We ran r2SCAN on AlCm3TiS7 (space group No. 173) and found that its electric field gradient (EFG) Vzz at aluminum nuclei is -0.134 ×10²¹ V/m², its ηQ(Al) is 0.68, its Al NQCC (absolute value) is 0.474 MHz, its highest zero-field quadrupole resonance frequency of the Al nuclei is 0.132 MHz, its electric field gradient (EFG) Vzz at titanium nuclei is -2.39 ×10²¹ V/m² and its ηQ(Ti) is 0.54. When TlCu3Te3 (thallium copper telluride) (space group No. 148) is calculated with r²SCAN+rVV10, the electric field gradient (EFG) Vzz at tellurium nuclei is -6.71 ×10²¹ V/m² and the ηQ(Te) is 0.61. We ran r²SCAN+rVV10 on AuZrTe2 (gold zirconium telluride) (space group No. 38) and found that its electric field gradient (EFG) Vzz at zirconium nuclei is -2.26 ×10²¹ V/m², its ηQ(Zr) is 0.95, its Zr NQCC (absolute value) is 9.63 MHz and its highest zero-field quadrupole resonance frequency of the Zr nuclei is 2.57 MHz. We ran r²SCAN+rVV10 on BrCsF2Ge (space group No. 11) and found that its electric field gradient (EFG) Vzz at fluorine nuclei is 10.6 ×10²¹ V/m² and its ηQ(F) is 0.04.